According to r²SCAN+U, TlSr2CoO5 (space group Cmc21) has a field gradient Vzz (Tl) of 11.3 ×10²¹ V/m², a field gradient's asymmetry (Tl) of 0.55, a field gradient Vzz (Co) of 13.7 ×10²¹ V/m², a field gradient's asymmetry (Co) of 0.76, a quadrupole coupling size (Co) of 139 MHz and a highest NQR line (Co) of 28.0 MHz.
At the r2SCAN meta-GGA level, Fe58W7B35 metallic glass (at.%) (remark: a learned potential made the glass) shows a harmonic heat capacity (100 K) of 0.193 J/(g K), a harmonic heat capacity (150 K) of 0.283 J/(g K), a harmonic heat capacity (200 K) of 0.343 J/(g K), a harmonic heat capacity (250 K) of 0.384 J/(g K), a harmonic heat capacity (300 K) of 0.412 J/(g K) and a harmonic heat capacity (400 K) of 0.447 J/(g K).